Q: What does r2SCAN meta-GGA give for HfWRu (Pmma)?
A: The volume of the conventional unit cell is 198.2 Å³, the number of formula units Z is 4 and the volume per atom is 16.52 Å³.

Q: What does r2SCAN meta-GGA give for MoO₂ (#62)?
A: The volume of the conventional unit cell (12 atoms) is 130.1 Å³.

Q: What does HSE06 hybrid DFT give for NaLaTi₂O₆ (#31)?
A: The volume of the conventional unit cell (Z = 2) is 228.8 Å³.

Task: estimate the r2SCAN meta-GGA result for Ca₁₁Cu₄In₉ (#65).
Answer: volume of the conventional unit cell (48 atoms) 1223 Å³ and volume per atom 25.48 Å³

Q: What does PBEsol+D3 give for GaAs (#36)?
A: The volume of the conventional unit cell (8 atoms) is 182.4 Å³.

Task: estimate the HSE06 hybrid DFT result for LuAgMo2O8 (P-3m1).
Answer: volume of the conventional unit cell (12 atoms) 202.7 Å³

Task: estimate the r2SCAN meta-GGA result for VIr₅ (#38).
Answer: volume of the conventional unit cell 168.5 Å³, number of atoms in the cell 12 and volume per atom 14.04 Å³

Task: estimate the MACE-MPA-0 (machine-learned potential) result for beta-cristobalite SiO₂ (#122).
Answer: volume of the conventional unit cell 189.6 Å³ and number of atoms in the cell 12

Task: estimate the r2SCAN meta-GGA result for YSc₂Al₂ (#63).
Answer: volume of the conventional unit cell 441.2 Å³ and number of formula units Z 4

Q: What does r2SCAN meta-GGA give for YCu₂Au₄Al (#166)?
A: The volume of the conventional unit cell (hexagonal axes, Z = 3) is 417.8 Å³ and the volume per atom is 17.41 Å³.

Q: What does GGA-PBEsol give for Au₃BrI₂ (#44)?
A: The volume of the conventional unit cell is 376.7 Å³, the number of formula units Z is 2 and the volume per atom is 31.39 Å³.

Q: What does PBE+U give for Mo₃Sb₇ (#229)?
A: The volume of the conventional unit cell is 1024 Å³ and the number of atoms in the cell is 40.

Task: estimate the PBE+U result for Ba₂NdFe₃O₇ (#69).
Answer: volume of the conventional unit cell (104 atoms) 1527 Å³ and volume per atom 14.68 Å³

Q: What does r²SCAN+rVV10 give for BiIn₂Te₄ (#126)?
A: The volume of the conventional unit cell (28 atoms) is 1010 Å³.

Q: What does r2SCAN meta-GGA give for PbNbS2 (P-6m2)?
A: The volume of the conventional unit cell is 88.24 Å³ and the number of formula units Z is 1.

Task: estimate the vdW-DF-cx result for Ta₆C₃N (#146).
Answer: volume of the conventional unit cell (hexagonal axes) 376.5 Å³ and number of formula units Z 3

Q: What does GGA-PBEsol give for MgHg₂S₃ (#156)?
A: The volume of the conventional unit cell (Z = 1) is 146.9 Å³ and the volume per atom is 24.48 Å³.

Task: estimate the r2SCAN meta-GGA result for CaRh₆B₄ (#191).
Answer: volume of the conventional unit cell (Z = 1) 151.8 Å³ and volume per atom 13.80 Å³

Q: What does r2SCAN meta-GGA give for Lu₂Fe₃Si (#194)?
A: The volume of the conventional unit cell is 186.7 Å³ and the number of formula units Z is 2.

Task: estimate the PBE+D3(BJ) result for WVS₄ (#187).
Answer: volume of the conventional unit cell 101.8 Å³ and number of formula units Z 1

Task: estimate the GFN1-xTB (tight binding) result for In₈P₂As₄BiSb (#121).
Answer: volume of the conventional unit cell (Z = 2) 955.6 Å³

Task: estimate the HSE06+D3 result for Hg₄CdS₅ (#160).
Answer: volume of the conventional unit cell (hexagonal axes, 30 atoms) 745.2 Å³

Task: estimate the r²SCAN+rVV10 result for GaAlTeS (#156).
Answer: volume of the conventional unit cell 104.4 Å³ and number of formula units Z 1

Q: What does r2SCAN meta-GGA give for HgW2Se2S2 (P-3m1)?
A: The volume of the conventional unit cell is 150.8 Å³ and the number of atoms in the cell is 7.

Q: What does DFT-LDA give for Mg₂Al₃GaO₈ (#8)?
A: The volume of the conventional unit cell is 239.4 Å³ and the number of atoms in the cell is 28.

Task: estimate the GGA-PBEsol result for Ru₂IrNi₂Al₅ (#99).
Answer: volume of the conventional unit cell (10 atoms) 126.7 Å³

Q: What does r2SCAN meta-GGA give for Zr₃BS₂ (#12)?
A: The volume of the conventional unit cell (24 atoms) is 411.6 Å³ and the volume per atom is 17.15 Å³.

Task: estimate the GFN1-xTB (tight binding) result for In2AlGaP2As2 (Pm).
Answer: volume of the conventional unit cell 191.1 Å³ and number of formula units Z 1

Q: What does r2SCAN meta-GGA give for Co5Fe4Ge3O16 (C2)?
A: The volume of the conventional unit cell (Z = 2) is 580.7 Å³.

Task: estimate the PBE0 result for Ruddlesden-Popper SrLa2Al2O7 (I4/mmm).
Answer: volume of the conventional unit cell 287.8 Å³ and number of formula units Z 2

Task: estimate the GGA-PBEsol result for V₃HgN₂ (#194).
Answer: volume of the conventional unit cell (Z = 2) 134.0 Å³

Q: What does GGA-PBEsol give for Ti₂Mo (#139)?
A: The volume of the conventional unit cell is 95.46 Å³ and the number of formula units Z is 2.